Compound; Space group; Method; Formation energy [eV/atom]
orthorhombic CaBi2; Cmcm; r²SCAN+rVV10; -0.6
rhombohedral MgVH6; R-3m; DFT (r2SCAN); 0.3
Ag3AsSe4; Pmn21; r²SCAN+rVV10; -0.1
orthorhombic Sc3Ga3Si; Imm2; DFT (r2SCAN); -0.7
monoclinic SrCaGa; C2/m; DFT (r2SCAN); -0.3
rhombohedral Na3MnRh3S8; R-3m; DFT (r2SCAN); -0.9
SrMg9Ga3; C2/m; DFT (r2SCAN); -0.1
La6Ga2ON; Fm-3m; r²SCAN+rVV10; -1.3
Mg5Hf3; P4/mmm; r²SCAN+rVV10; 0.0
AcMn2SnO6; P1; r²SCAN+U; -2.4
monoclinic Sr3PtHfSnO9; P21/c; DFT (r2SCAN); -2.6
LiAgAlGaS4; I-4; PET-OMat-S (machine-learned potential); -0.9